First-principles data

r2SCAN+rVV10 run on KLaIn2Br6 (R3) finished: volume of the unit cell (hexagonal axes) = 1127 Å³, number of formula units Z = 3, volume per atom = 37.57 Å³
PBEsol+D3 run on Cs2GaH4Cl (P4/mmm) finished: cell volume (8 atoms) = 199.9 Å³
GGA-PBEsol run on Ag3 In1 Mg4 (P4/mmm, no. 123) finished: cell volume (Z = 1) = 149.7 Å³
MS0 run on Al1 Ga4 In1 Sb6 (Pmm2, no. 25) finished: cell volume V = 359.3 Å³, number of atoms in the cell = 12
MACE-MPA-0 (machine-learned potential) run on Cr1 Nb4 (R-3m, no. 166) finished: cell volume (hexagonal axes, 15 atoms) = 251.0 Å³
r²SCAN run on Co2 Sc3 Ti1 (Cmcm, no. 63) finished: cell volume (24 atoms) = 423.4 Å³
r2SCAN+rVV10 run on PbHfS3 (Pnma) finished: cell volume (Z = 4) = 469.8 Å³
r2SCANh run on Cu16Cd7SnSi8Se24S8 (Cm) finished: unit cell volume = 2769 Å³, number of atoms in the cell = 128
HSE run on Pb3 Sn1 Te4 (C2/m, no. 12) finished: volume of the conventional unit cell = 543.5 Å³, number of formula units Z = 2, volume per atom = 33.97 Å³
GGA-PBEsol run on Al2 Co3 Ge2 (Immm, no. 71) finished: volume of the conventional unit cell (Z = 2) = 177.0 Å³
SCAN run on hexagonal lithium antimonide finished: volume of the conventional unit cell (Z = 2) = 157.6 Å³
MACE-MPA-0 (machine-learned potential) run on In5AlP6 (Cm) finished: conventional cell volume = 614.1 Å³, number of formula units Z = 2
r²SCAN run on CsRbMg2P2 (P4mm) finished: unit-cell volume = 168.4 Å³, number of atoms in the cell = 6
r²SCAN run on α-cristobalite SiO2 (P41212) finished: volume of the unit cell (Z = 4) = 172.7 Å³
r²SCAN run on La3Rh2Ga3 (C2/m) finished: unit cell volume (16 atoms) = 377.8 Å³, volume per atom = 23.61 Å³
r²SCAN run on Ag1 Li1 Sc2 Se4 (Ima2, no. 46) finished: unit cell volume = 689.0 Å³, number of formula units Z = 4, volume per atom = 21.53 Å³
SCAN run on SrB6 (Pm-3m) finished: unit cell volume = 73.10 Å³, number of atoms in the cell = 7, volume per atom = 10.44 Å³
GGA-PBE run on Br1 Cs1 Ge1 I2 (Pmm2, no. 25) finished: unit cell volume (5 atoms) = 203.3 Å³
GGA-PBEsol run on Bi2OTeCl2 (P-4m2) finished: conventional cell volume = 147.3 Å³, number of formula units Z = 1
r²SCAN run on Ag1 F4 Tm1 (Pmn21, no. 31) finished: unit cell volume (12 atoms) = 154.9 Å³, volume per atom = 12.91 Å³
PET-OMat-S (machine-learned potential) run on Mo1 N2 Ti3 (Imm2, no. 44) finished: cell volume V (12 atoms) = 150.1 Å³
GGA-PBEsol run on ordered Sc0.25Ga0.5Al0.25N (P-4m2, no. 115) finished: conventional cell volume = 94.60 Å³, number of atoms in the cell = 8
GGA-PBE run on Ca5Au3 (I4/mcm) finished: unit cell volume = 905.6 Å³, number of formula units Z = 4
r²SCAN run on Ge1 Li1 Ni1 Ru1 (Pnma, no. 62) finished: volume of the unit cell (Z = 4) = 189.9 Å³
PET-MAD-S 1.6 (machine-learned potential) run on HfZrO4 (P-4m2) finished: unit cell volume = 67.25 Å³, number of atoms in the cell = 6
r2SCAN+rVV10 run on Mo1 Se4 (P4/mcc, no. 124) finished: volume of the unit cell = 222.3 Å³, number of formula units Z = 2
MACE-MPA-0 (machine-learned potential) run on K4Ta3NbO12 (Im-3m) finished: unit cell volume = 526.2 Å³, number of formula units Z = 2
HSE run on Li2O (lithium oxide) (P42/mnm, no. 136) finished: cell volume V = 55.66 Å³, number of atoms in the cell = 6
GGA-PBE run on FeB-type YNi (Pnma, no. 62) finished: volume of the conventional unit cell = 163.0 Å³, number of atoms in the cell = 8
PET-MAD-S 1.6 (machine-learned potential) run on C1 N1 Ti2 (P-3m1, no. 164) finished: volume of the unit cell = 39.37 Å³, number of formula units Z = 1
r²SCAN run on Cl5 Cs2 K1 O1 Zr1 (I4mm, no. 107) finished: conventional cell volume (20 atoms) = 619.1 Å³
HSE run on Ag2 Au1 In1 (I4/mmm, no. 139) finished: unit cell volume = 148.2 Å³, number of formula units Z = 2